Compound  Space group  Functional  Result
cubic ZrBa₂GeO₆  Fm-3m, No. 225  r2SCAN  lowest zone-center optical phonon frequency (negative if imaginary) 132.0 cm-1
triclinic C₁₈H₂₄K₂O₈S₂  P-1, No. 2  r2SCAN+rVV10  magnitude of the S quadrupole coupling constant 0.995 MHz; highest nuclear quadrupole resonance frequency of sulfur 0.567 MHz